tetragonal Pd3FeAg2 (P4/mmm, No. 123) / DFT (LDA) (remark: doubtful: it relaxed to a cell whose proportions differ from the given one's by over 8%) / unit cell volume (Z = 1) 85.91 Å³
CsSbS2 (P21/c) / HSE06+D3 / unit cell volume (Z = 4) 491.2 Å³ / volume per atom 30.70 Å³
rhombohedral Nd4Zn3Ga (R-3m, No. 166) / DFT-r2SCAN / conventional cell volume (hexagonal axes) 597.4 Å³ / number of formula units Z 3 / volume per atom 24.89 Å³
trigonal ordered WS0.5Se1.5 (P3m1, No. 156) / GFN1-xTB (tight binding) / volume of the unit cell (6 atoms) 109.9 Å³
monoclinic Sb3AlNAs3 (Cm, No. 8) / DFT (LDA) / unit-cell volume 379.9 Å³ / number of formula units Z 2
tetragonal vanadium arsenide (VAs) (I4_1md, No. 109) / r2SCAN+rVV10 / unit cell volume (Z = 4) 119.9 Å³
double perovskite Ba2YSbO6 (Fm-3m) / DFT-r2SCAN / unit-cell volume (40 atoms) 600.0 Å³ / volume per atom 15.00 Å³
orthorhombic InGa4Sb5 (Imm2, No. 44) / DFT-r2SCAN / unit cell volume 600.6 Å³ / number of formula units Z 2
orthorhombic Au3BiO6 (Cmmm, No. 65) / BEEF-vdW / unit cell volume 292.3 Å³ / number of formula units Z 2 / volume per atom 14.62 Å³
orthorhombic bismuth oxide (Bi2O3) (Pnma, No. 62) / DFT-r2SCAN / unit cell volume 368.4 Å³ / number of atoms in the cell 20
cubic AcSb (Fm-3m, No. 225) / r2SCAN+rVV10 / unit cell volume (Z = 4) 310.6 Å³
pyrite-type platinum diantimonide (Pa-3, No. 205) / DFT-r2SCAN / unit cell volume 274.8 Å³ / number of atoms in the cell 12